{"formula": "Ba3TeS2", "sg": "Immm, No. 71", "xc": "r2SCAN+rVV10", "energy above hull [meV/atom]": 45, "cohesive energy [eV/atom]": 4.85, "density [g/cm³]": 4.63, "formation energy with spin-orbit coupling [eV/atom]": -2.290}
{"formula": "MnCoTl2Cl6", "sg": "P-1, No. 2", "xc": "r2SCAN+U", "energy above hull [meV/atom]": 16, "density [g/cm³]": 5.01, "formation energy with spin-orbit coupling [eV/atom]": -1.250}
{"formula": "Li2RuF6", "sg": "P42/mnm", "xc": "r²SCAN", "energy above hull [meV/atom]": 0.0, "cohesive energy [eV/atom]": 4.21, "density [g/cm³]": 3.93}
{"formula": "MgNiI4", "sg": "P2/m", "xc": "r2SCAN+U+rVV10", "energy above hull [meV/atom]": 15, "density [g/cm³]": 5.09, "formation energy with spin-orbit coupling [eV/atom]": -0.721}
{"formula": "Ca3MgO4", "sg": "P4/mmm", "xc": "r²SCAN", "energy above hull [meV/atom]": 90, "cohesive energy [eV/atom]": 5.48, "density [g/cm³]": 3.37}
{"formula": "Ir3Ba2SbO12", "sg": "C2, No. 5", "xc": "r²SCAN", "energy above hull [meV/atom]": 72, "cohesive energy [eV/atom]": 4.97, "density [g/cm³]": 7.59, "formation energy with spin-orbit coupling [eV/atom]": -1.537}
{"formula": "MnMg2CaH8", "sg": "P-3m1, No. 164", "xc": "r²SCAN", "energy above hull [meV/atom]": 26, "cohesive energy [eV/atom]": 2.62, "density [g/cm³]": 2.31}
{"formula": "Cd2Li2CsF7", "sg": "Imm2, No. 44", "xc": "r²SCAN", "energy above hull [meV/atom]": 80, "cohesive energy [eV/atom]": 3.75, "density [g/cm³]": 4.86}
{"formula": "Np2Tl3NaS6", "sg": "C2/m, No. 12", "xc": "r2SCAN+rVV10", "energy above hull [meV/atom]": 41, "cohesive energy [eV/atom]": 4.32, "density [g/cm³]": 6.91, "formation energy with spin-orbit coupling [eV/atom]": -1.232}
{"formula": "Ta3Ba7O15", "sg": "P1, No. 1", "xc": "r²SCAN", "energy above hull [meV/atom]": 21, "cohesive energy [eV/atom]": 6.36, "density [g/cm³]": 6.97, "formation energy with spin-orbit coupling [eV/atom]": -3.124}
{"formula": "CdCuTlS2", "sg": "P2/c, No. 13", "xc": "r2SCAN+rVV10", "energy above hull [meV/atom]": 72, "cohesive energy [eV/atom]": 3.25, "density [g/cm³]": 6.11, "formation energy with spin-orbit coupling [eV/atom]": -0.422}
{"formula": "MgZr2O5", "sg": "Cmcm", "xc": "r²SCAN", "energy above hull [meV/atom]": 54, "cohesive energy [eV/atom]": 6.91, "density [g/cm³]": 4.42}